At the DFT (r2SCAN) level, TlPaTeO6 (P-31c) shows a calculated band gap of 2.60 eV.
At the hybrid DFT (HSE06) level, monoclinic Na3Mn2Se4 (sodium manganese selenide) (#15) shows a calculated band gap of 0.75 eV.
According to hybrid DFT (HSE06), Ag2ZnSnO4 (P2/m) has a calculated band gap of 1.58 eV.
At the PBE0 level, Li2TiGeO5 (P4/nmm) shows a calculated band gap of 6.38 eV.
According to hybrid DFT (HSE06), orthorhombic SrPbGeO4 (#19) has a calculated band gap of 4.82 eV.
At the G0W0 with spin-orbit coupling level, BiSb3Se6 (P21/m) shows a calculated band gap of 0.66 eV.
According to TASK, ScAl3BN5 (R3m) has a calculated band gap of 3.90 eV.
According to GW (G0W0@r²SCAN), monoclinic Ca2Ti3O8 (calcium titanium oxide) (#12) (start: r²SCAN) has a calculated band gap of 4.89 eV.
At the r²SCAN+rVV10 level, orthorhombic Rb2AmCl5 (rubidium americium chloride) (#62) shows a calculated band gap of 0.66 eV.
According to hybrid DFT (HSE06), rhombohedral Mg3MnI8 (magnesium manganese iodide) (#166) has a calculated band gap of 3.78 eV.
According to hybrid DFT (HSE06), andrémeyerite (BaFe2Si2O7) has a calculated band gap of 3.33 eV.
At the hybrid DFT (HSE06) level, hexagonal CaZr3N4 (calcium zirconium nitride) (#194) shows a calculated band gap of 0.00 eV.
Experimentally, MgO (rock-salt, Fm-3m) has a band gap of 7.8 eV (approximate). According to hybrid DFT (HSE06), tetragonal magnesium monoxide (#136) has a calculated band gap of 5.12 eV.
At the hybrid DFT (HSE06) level, tetragonal Na2CdSnTe4 (sodium cadmium tin telluride) (#82) shows a calculated band gap of 1.97 eV.
According to hybrid DFT (HSE06), Ca2HgZnSe4 (R3m) (on the lattice of Ca2HgZnS4) has a calculated band gap of 1.74 eV.
Experimentally, TiS2 (P-3m1) has a band gap of 0.17 eV (1T). At the RPBE level, 1T-TiS2 (P-3m1) (remark: it relaxed far from the starting structure) shows a calculated band gap of 0.18 eV.